Simulation summary

Within r2SCAN+rVV10, LiHgZn7GaSe2S8 in P21 is found to have a net magnetic moment μ of 0.0 Bohr magnetons per atom.
CoMnNaSe3 in P21/m was studied in DFT-r2SCAN, where its absolute value of eQV_zz/h at the cobalt nucleus equals 38.5 MHz, its Co NQR frequency ν_NQR (highest line) equals 7.90 MHz, its V_zz at the Mn nucleus equals 1.41 ×10²¹ V/m², its manganese electric field gradient (EFG) asymmetry parameter equals 0.49, its absolute value of eQV_zz/h at the manganese nucleus equals 11.3 MHz and its Mn NQR frequency ν_NQR (highest line) equals 3.24 MHz.
N7Si4SrYb in P63mc was studied in DFT-r2SCAN, where its mean Bader atomic volume of strontium equals 17.0 Å³, its mean Bader atomic volume of ytterbium equals 11.9 Å³, its mean Bader atomic volume of silicon equals 3.3 Å³ and its mean Bader atomic volume of nitrogen equals 15.5 Å³.
Within r2SCAN+U, CrO5PZn in C2/c is found to have a distance to the convex hull of 54 meV per atom and a ρ of 4.22 g/cm^3.